{"formula": "CaTa2O6 (calcium metatantalate)", "sg": "C2/m", "case": "T = 600 K", "xc": "r2SCAN", "median free path (heat carriers) [nm]": 13, "median speed (heat carriers) [km/s]": 2.6, "median lifetime (heat carriers) [ps]": 4.8}
{"formula": "high-pressure delta-vanadium pentoxide", "case": "T = 600 K", "xc": "r2SCAN", "median free path (heat carriers) [nm]": 5.3, "median speed (heat carriers) [km/s]": 3.8, "median lifetime (heat carriers) [ps]": 1.3}
{"formula": "TiPd4Al5", "sg": "P4/mmm", "case": "T = 300 K", "xc": "r2SCAN", "median free path (heat carriers) [nm]": 9.1, "median speed (heat carriers) [km/s]": 1.9, "median lifetime (heat carriers) [ps]": 5.6}
{"formula": "V3WSe8", "sg": "Cm", "case": "T = 600 K", "xc": "r2SCAN+rVV10", "median free path (heat carriers) [nm]": 40, "median speed (heat carriers) [km/s]": 2.4, "median lifetime (heat carriers) [ps]": 15}
{"formula": "Na4HgP2", "sg": "R-3m", "case": "T = 300 K", "xc": "r2SCAN+rVV10", "median free path (heat carriers) [nm]": 19, "median speed (heat carriers) [km/s]": 2.1, "median lifetime (heat carriers) [ps]": 11}
{"formula": "CsDyZnSe3", "sg": "Cmcm", "case": "T = 300 K", "xc": "r2SCAN+rVV10", "median free path (heat carriers) [nm]": 15, "median speed (heat carriers) [km/s]": 1.5, "median lifetime (heat carriers) [ps]": 11}
{"formula": "SbOF3", "sg": "P212121", "case": "T = 600 K", "xc": "r2SCAN", "median free path (heat carriers) [nm]": 5.8, "median speed (heat carriers) [km/s]": 2.2, "median lifetime (heat carriers) [ps]": 2.8}
{"formula": "Ba2CoSbO6", "sg": "I4/mmm", "case": "T = 300 K", "xc": "r2SCAN+U", "median free path (heat carriers) [nm]": 23, "median speed (heat carriers) [km/s]": 3.2, "median lifetime (heat carriers) [ps]": 6.5}
{"formula": "demicheleite-(I) (bismuth sulfoiodide)", "sg": "Pnma", "case": "T = 300 K", "xc": "r2SCAN+rVV10", "median free path (heat carriers) [nm]": 11, "median speed (heat carriers) [km/s]": 1.2, "median lifetime (heat carriers) [ps]": 8.7}
{"formula": "weberite lead antimonate", "sg": "Ima2", "case": "T = 300 K", "xc": "r2SCAN", "median free path (heat carriers) [nm]": 3.3, "median speed (heat carriers) [km/s]": 1.7, "median lifetime (heat carriers) [ps]": 3.3}
{"formula": "BaSr3Bi2O", "sg": "I4mm", "case": "at 300 K", "xc": "r2SCAN+rVV10", "median free path (heat carriers) [nm]": 23, "median speed (heat carriers) [km/s]": 1.7, "median lifetime (heat carriers) [ps]": 13}
{"formula": "CeTeCl", "sg": "P4/nmm", "case": "T = 300 K", "xc": "r2SCAN+rVV10", "median free path (heat carriers) [nm]": 11, "median speed (heat carriers) [km/s]": 2.2, "median lifetime (heat carriers) [ps]": 6.6}
{"formula": "Cu2Ge2AsP3", "sg": "C2", "case": "at 300 K", "xc": "r2SCAN", "median free path (heat carriers) [nm]": 150, "median speed (heat carriers) [km/s]": 2.6, "median lifetime (heat carriers) [ps]": 52}
{"formula": "Ba3ZnB5O10(PO4) (BZBP)", "sg": "Pmn21", "case": "T = 600 K", "xc": "r2SCAN", "median free path (heat carriers) [nm]": 4.0, "median speed (heat carriers) [km/s]": 2.3, "median lifetime (heat carriers) [ps]": 1.9}
{"formula": "CoCrO4 (cobalt chromate)", "sg": "Cmcm", "case": "T = 300 K", "xc": "r2SCAN+U", "median free path (heat carriers) [nm]": 29, "median speed (heat carriers) [km/s]": 3.1, "median lifetime (heat carriers) [ps]": 8.9}
{"formula": "Ca2VO3", "sg": "P-3m1", "case": "T = 300 K", "xc": "r2SCAN+U", "median free path (heat carriers) [nm]": 34, "median speed (heat carriers) [km/s]": 4.1, "median lifetime (heat carriers) [ps]": 7.6}